Calculated properties

In3Ga3AlAs7 in R3m, no. 160 | r²SCAN | volume of the conventional unit cell (hexagonal axes, Z = 3): 1058 Å³
Zr5NiSb3 in P6_3/mcm, no. 193 | r²SCAN | unit-cell volume (Z = 2): 372.2 Å³
Sc2Bi2As3I3 in C2/m, no. 12 | PBE+D3(BJ) | unit cell volume: 580.3 Å³ | number of formula units Z: 2 | volume per atom: 29.01 Å³
CaHgAs in C2/m, no. 12 | OFR2 | unit cell volume: 301.1 Å³ | number of formula units Z: 4
CuHg2AlTe4 in Pmn2_1, no. 31 | PET-OMat-S (machine-learned potential) | volume of the unit cell (Z = 2): 513.6 Å³ | volume per atom: 32.10 Å³
SiGa in Fm-3m, no. 225 | SevenNet-0 (machine-learned potential) | conventional cell volume: 140.8 Å³ | number of atoms in the cell: 8
GaTiF7 in P3_121, no. 152 | r²SCAN | cell volume (54 atoms): 752.8 Å³
ScInN2 in Pmmm, no. 47 | PBEsol | unit cell volume: 142.7 Å³ | number of formula units Z: 3 | volume per atom: 11.89 Å³